* Cu3TaTeSe3 (R3m, No. 160): HSEsol volume of the unit cell (hexagonal axes, 24 atoms) 560.2 Å³
* Mg2Pd2Pt4B (I4/mmm, No. 139): DFT-PBEsol volume of the unit cell 258.9 Å³, number of formula units Z 2
* NbCo2Pt (Fm-3m, No. 225): DFT (LDA) (remark: doubtful) volume of the unit cell 202.6 Å³, number of atoms in the cell 16
* Li2HfV2O5 (C2/c, No. 15): DFT-r2SCAN volume of the unit cell (40 atoms) 382.8 Å³
* CaPbMn2F8 (Cmmm): r2SCAN+U volume of the unit cell 372.0 Å³, number of formula units Z 2, volume per atom 15.50 Å³
* HgTe (F-43m): HSEsol volume of the unit cell 271.7 Å³, number of atoms in the cell 8, volume per atom 33.96 Å³
* HgAuSI (Pbcm): r2SCAN+rVV10 volume of the unit cell 489.1 Å³, number of formula units Z 4, volume per atom 30.57 Å³
* LiHgSi12 (P6/mmm): DFT-PBEsol (remark: doubtful: it relaxed to a cell whose proportions differ from the given one's by over 8%) volume of the unit cell 346.9 Å³, number of formula units Z 1, volume per atom 24.78 Å³
* RhCu2Al4 (R-3m, No. 166): r2SCAN+SOC volume of the unit cell (hexagonal axes, Z = 3) 299.7 Å³, volume per atom 14.27 Å³
* CsFeTiO4 (F-43m, No. 216): DFT-r2SCAN volume of the unit cell 600.3 Å³, number of atoms in the cell 28
* Ti4AlC2S (P-6m2, No. 187): MACE-MPA-0 (machine-learned potential) volume of the unit cell 105.4 Å³, number of atoms in the cell 8, volume per atom 13.18 Å³
* half-Heusler LaPdBi: vdW-DF2 volume of the unit cell (Z = 4) 370.6 Å³